DFT results

At the DFT-r2SCAN level, La3Au4In7 (C2/m) shows a total magnetic moment of 0.00 μB per formula unit.
At the DFT-r2SCAN level, TiW3Si2 (No. 42) shows a total magnetic moment of 0.00 μB per formula unit.
At the DFT-r2SCAN level, Mg3Mo (No. 164) shows a total magnetic moment of 0.00 μB per formula unit.
At the DFT-HSE06 level, BaLaScO4 (Pnma) shows a total magnetic moment of 0.00 μB per formula unit.
At the AM05 level, C15 HfZn2 (No. 227) shows a total magnetic moment of 0.47 μB per formula unit.
According to LDA+U, AgNaVF6 (No. 216) (remark: another spin order may be lower) has a total magnetic moment of 1.00 μB per formula unit.
At the r2SCAN+rVV10 level, SnV2O6 (No. 136) shows a total magnetic moment of 2.00 μB per formula unit.
According to r2SCAN+rVV10, ScAsTe3 (Pnma) has a total magnetic moment of 0.00 μB per formula unit.
At the DFT-PBE level, La2OsI2 (No. 166) shows a total magnetic moment of 0.00 μB per formula unit.
At the r2SCAN0 level, CrVO4-type GaPO4 shows a total magnetic moment of 0.00 μB per formula unit.
At the DFT-PBEsol level, CsCaAuHg3 (No. 156) shows a total magnetic moment of 0.00 μB per formula unit.
At the DFT-r2SCAN level, CaNi2B2O7 (No. 167) shows a total magnetic moment of 0.00 μB per formula unit.
According to BEEF-vdW, CrRuIrGa (No. 216) (remark: not the ground state) has a total magnetic moment of 2.05 μB per formula unit.
According to DFT-r2SCAN, Y2CoIn8 (No. 123) (remark: the magnetic order is undecided) has a total magnetic moment of 0.00 μB per formula unit.
According to r2SCAN+rVV10, BaIn2SiSe6 (No. 97) has a total magnetic moment of 0.00 μB per formula unit.
At the DFT-r2SCAN level, Li2CuBr4 (No. 12) shows a total magnetic moment of 0.00 μB per formula unit.
According to WC, NiCo2Al2 (P3m1) (remark: another spin order may be lower) has a total magnetic moment of 1.78 μB per formula unit.
At the DFT (LDA) level, SrCaHg2O4 (R-3m) shows a total magnetic moment of 0.00 μB per formula unit.
At the DFT-r2SCAN level, ScIr2Al (No. 225) shows a total magnetic moment of 0.00 μB per formula unit.
At the rev-vdW-DF2 level, PbSnGe2S4 (No. 6) shows a total magnetic moment of 0.00 μB per formula unit.
At the DFT-r2SCAN level, V3PtN (No. 12) shows a total magnetic moment of 0.00 μB per formula unit.
According to DFT-r2SCAN, KAgF3 (No. 221) has a total magnetic moment of 0.00 μB per formula unit.
At the DFT-r2SCAN level, RbMgSb (No. 129) shows a total magnetic moment of 0.00 μB per formula unit.
At the AM05 level, cubic Heusler Mn3Ge (remark: doubtful; another spin order may be lower) shows a total magnetic moment of 1.04 μB per formula unit.
According to DFT-r2SCAN, Hf2OsZn (P4/mmm) has a total magnetic moment of 0.00 μB per formula unit.
According to vdW-DF-C09, Mn3SnGe2 (No. 191) (remark: other calculations of this phase find no net moment) has a total magnetic moment of 5.81 μB per formula unit.
According to DFT-r2SCAN, SrLuPt2 (No. 221) has a total magnetic moment of 0.00 μB per formula unit.
At the DFT-r2SCAN level, GeF2 (No. 36) shows a total magnetic moment of 0.00 μB per formula unit.
At the DFT-PBEsol level, Mg3Ni20B6 (No. 225) shows a total magnetic moment of 0.00 μB per formula unit.
At the WC level, Sc3CoIn2 (No. 123) (remark: doubtful: a missing or small moment may come from starting with too little spin, or none) shows a total magnetic moment of 0.55 μB per formula unit.
According to DFT-r2SCAN, Mg2MnPBr3 (No. 156) has a total magnetic moment of 0.00 μB per formula unit.
According to DFT-r2SCAN, PrCuGe2 (Cmcm) (remark: 4f moments left out) has a total magnetic moment of 0.00 μB per formula unit.